{"compound": "Pd₇Cu", "space_group": "Fm3̄m", "method": "r2SCAN meta-GGA", "real part of the dielectric function at 633 nm": -16, "imaginary part of the dielectric function at 633 nm": 18}